Computed values

[HSE06] monoclinic K2MoO2S2 (C2/c): volume of the unit cell = 685.3 Å³, number of formula units Z = 4
[r²SCAN] tetragonal AlAu2Ni (P4mm): volume of the unit cell (4 atoms) = 58.84 Å³
[r²SCAN+D3(BJ)] C40 VSi2 (P6222): volume of the unit cell (9 atoms) = 110.4 Å³
[LDA] Ge2SSe (Amm2): volume of the unit cell = 161.5 Å³, number of formula units Z = 2